{"formula": "beta-Pd3Nb", "xc": "DFT (r2SCAN)", "volume of the conventional unit cell [Å³]": 366.7, "number of formula units Z": 6, "volume per atom [Å³]": 15.28}
{"formula": "Al2Ni9Si", "sg": "#123", "xc": "DFT (r2SCAN)", "unit cell volume [Å³]": 129.0, "number of atoms in the cell": 12, "volume per atom [Å³]": 10.75}
{"formula": "WMoGeSi3", "sg": "Amm2", "xc": "DFT (LDA)", "volume of the conventional unit cell [Å³]": 161.8, "number of formula units Z": 2}
{"formula": "Pt5Pd", "sg": "#65", "xc": "DFT (r2SCAN)", "unit-cell volume [Å³]": 182.6, "number of formula units Z": 2}
{"formula": "Y2PCl3", "sg": "#123", "xc": "MACE-MPA-0 (machine-learned potential)", "cell volume V [Å³]": 166.5, "number of atoms in the cell": 6}
{"formula": "TiV5", "sg": "P-3m1", "xc": "DFT (r2SCAN)", "cell volume (6 atoms) [Å³]": 83.34}
{"formula": "PtCuPS2", "sg": "#36", "xc": "DFT (r2SCAN)", "unit-cell volume [Å³]": 331.8, "number of atoms in the cell": 20}
{"formula": "Ir2CoSi6", "sg": "#164", "xc": "DFT-PBEsol", "volume of the conventional unit cell [Å³]": 129.2, "number of atoms in the cell": 9}
{"formula": "Ta3WSe2S6", "sg": "Imm2", "xc": "r2SCAN+rVV10", "volume of the unit cell (24 atoms) [Å³]": 474.7}
{"formula": "Heusler GaCo2Hf", "xc": "DFT (r2SCAN)", "cell volume (16 atoms) [Å³]": 214.6, "volume per atom [Å³]": 13.41}
{"formula": "H2InBr5", "sg": "#1", "xc": "HSE06+D3(BJ)", "unit cell volume [Å³]": 224.5, "number of atoms in the cell": 8, "volume per atom [Å³]": 28.06}
{"formula": "In2ZnMg", "sg": "#123", "xc": "r2SCAN+rVV10", "volume of the unit cell [Å³]": 83.36, "number of formula units Z": 1}